Computed values

Within r²SCAN, N₂OTi₆ in Pnnm, orthorhombic is found to have a computed band gap of 0.00 eV.
Within HISS, Pd₅Pt₃ in R3̄m, rhombohedral is found to have a computed band gap of 0.00 eV.
Within r²SCAN, Bi₂Rh₃Sn in Cmcm, orthorhombic is found to have a states at the Fermi level per eV per atom of its element (Rh 4d) of 0.50, a states at the Fermi level per eV per atom of its element (Sn 5s) of 0.043, a states at the Fermi level per eV per atom of its element (Sn 5p) of 0.36, a states at the Fermi level per eV per atom of its element (Bi 6s) of 0.059 and a states at the Fermi level per eV per atom of its element (Bi 6p) of 0.35.
Within r2SCAN+rVV10 with HSE06 band edges, F-43m GaSb(110) on Pnma SrTa2O6(001) is found to have a valence offset (film less substrate) of 4.25 eV and a conduction offset (film less substrate) of 0.06 eV.